Simulation summary

We ran r2SCAN+rVV10 on amorphous In$_{0.1}$Sb$_{0.25}$Te$_{0.49}$Se$_{0.16}$ (remark: a learned potential made the glass) and found that its volumetric mass density is 5.718 g cm⁻³, its elastic modulus is 22.189 GPa, its ⟨CN⟩ is 2.833, its bond length (mean) is 2.827 angstrom and its formation energy E$_f$ is -0.122 eV/atom.
We ran r2SCAN on Mg2IrO4 (space group Imma) (no spin) and found that its ρ$_{calc}$ is 6.59 g cm⁻³, its cohesive energy E$_c$ is 5.14 eV/atom and its D(E$_F$) is 0.65 per eV per atom.
We ran r2SCAN+U on FeCr$_3$O$_6$ (space group R3) and found that its ρ$_{calc}$ is 5.19 g cm⁻³ and its energy relative to competing phases is 10 meV per atom.
We ran r2SCAN on Sc$_4$RhAl$_3$ (space group Im$\bar{3}$m) and found that its ρ$_{calc}$ is 4.08 g cm⁻³, its energy relative to competing phases is 38 meV per atom, its cohesive energy E$_c$ is 4.65 eV/atom and its D(E$_F$) is 0.19 per eV per atom.
We ran r2SCAN+rVV10 on BiSb$_2$Te (space group R3m) and found that its ρ$_{calc}$ is 7.75 g cm⁻³, its energy relative to competing phases is 116 meV per atom, its cohesive energy E$_c$ is 2.66 eV/atom and its D(E$_F$) is 0.67 per eV per atom.
We ran r2SCAN on Y$_2$CTe (space group R$\bar{3}$m) and found that its ρ$_{calc}$ is 5.88 g cm⁻³, its energy relative to competing phases is 6 meV per atom, its cohesive energy E$_c$ is 5.62 eV/atom and its D(E$_F$) is 0.08 per eV per atom.
When Ba$_2$AgIn$_4$Al$_3$ (space group P$\bar{4}$m2) is calculated with r2SCAN, the ρ$_{calc}$ is 5.75 g cm⁻³.
We ran r2SCAN on CsMg$_4$B$_3$N$_6$ (space group Immm) and found that its ρ$_{calc}$ is 2.75 g cm⁻³, its energy relative to competing phases is 56 meV per atom and its cohesive energy E$_c$ is 4.90 eV/atom.
When Pt$_2$WO$_5$ (space group R$\bar{3}$m) is calculated with r2SCAN, the ρ$_{calc}$ is 8.74 g cm⁻³, the energy relative to competing phases is 248 meV per atom, the cohesive energy E$_c$ is 5.35 eV/atom and the D(E$_F$) is 0.27 per eV per atom.
We ran r2SCAN+U on CuMoO$_4$-III and found that its ρ$_{calc}$ is 5.54 g cm⁻³ and its energy relative to competing phases is -12 meV per atom.
We ran r2SCAN on PtTl$_2$ (space group Fm$\bar{3}$m) and found that its ρ$_{calc}$ is 13.60 g cm⁻³, its energy relative to competing phases is 5 meV per atom, its cohesive energy E$_c$ is 3.41 eV/atom and its D(E$_F$) is 0.349 per eV per atom.
We ran r2SCAN+rVV10 on amorphous La$_{0.64}$Si$_{0.2}$Hf$_{0.16}$O$_{1.68}$ (remark: a learned potential made the glass) and found that its volumetric mass density is 6.128 g cm⁻³, its elastic modulus is 78.1 GPa, its average cation coordination is 6.22, its bond length (mean) is 2.318 angstrom and its formation energy E$_f$ is -3.63 eV/atom.